PET-MAD-S 1.6 (machine-learned potential) predicts that the Ca-Au-In compound Ca2AuIn (P4/mmm, no. 123) has a volume of the unit cell (Z = 1) of 103.5 Å³ and a volume per atom of 25.86 Å³.

MACE-MPA-0 (machine-learned potential) gives the barium zirconium lead oxide Ba2ZrPbO6 (Fm-3m, no. 225) a volume of the unit cell of 636.3 Å³ and a number of formula units Z of 4.

HSE06 hybrid DFT gives the copper scandium iridium oxide Cu15Sc7Ir8O30 (C2/m, no. 12) a volume of the unit cell (120 atoms) of 1474 Å³.

r2SCAN meta-GGA gives the strontium cerium oxide Sr2CeO4 (Pbam, no. 55) a volume of the unit cell of 228.8 Å³, a number of atoms in the cell of 14 and a volume per atom of 16.34 Å³.

r2SCAN meta-GGA gives the Zr-Ag-Zn compound ZrAgZn14 (Amm2, no. 38) a volume of the unit cell (Z = 2) of 489.0 Å³.

DFT-LDA predicts that Si4GeCSn2 (Cm) has a volume of the unit cell (Z = 2) of 319.6 Å³.

rev-vdW-DF2 gives Hf2B2H (P-6m2, no. 187) a volume of the unit cell (5 atoms) of 54.50 Å³.

r²SCAN+U gives FeCrRhO4 (Imma) a volume of the unit cell of 304.4 Å³, a number of atoms in the cell of 28 and a volume per atom of 10.87 Å³.

Stillinger-Weber (force field) predicts that ordered CdSe0.5Te0.5 (P3m1, no. 156) has a volume of the unit cell (4 atoms) of 122.9 Å³ and a volume per atom of 30.73 Å³.

DFT (PBE) predicts that the Cd-Pb-Bi compound CdPbBi2 (P-4m2, no. 115) has a volume of the unit cell (Z = 1) of 125.7 Å³.

DFT (PBEsol) predicts that the Ti-Ta-Al compound TiTaAl2 (P4/mmm, no. 123) has a volume of the unit cell (4 atoms) of 64.29 Å³ and a volume per atom of 16.07 Å³.

HISS predicts that GeSiCSn (P3m1, no. 156) has a volume of the unit cell (Z = 1) of 72.08 Å³.

r2SCAN meta-GGA predicts that In3Al2SbS6 (C2/m) has a volume of the unit cell (Z = 2) of 530.4 Å³.

optB86b-vdW gives In (I4/mmm, no. 139) a volume of the unit cell (2 atoms) of 53.10 Å³ and a volume per atom of 26.55 Å³.

r2SCAN meta-GGA gives the platinum nickel germanide Pt2NiGe3 (R3m, no. 160) a volume of the unit cell (hexagonal axes, Z = 3) of 304.6 Å³.

r²SCAN+rVV10 predicts that La4ScTe5 (I4/mmm) has a volume of the unit cell of 643.4 Å³ and a number of atoms in the cell of 20.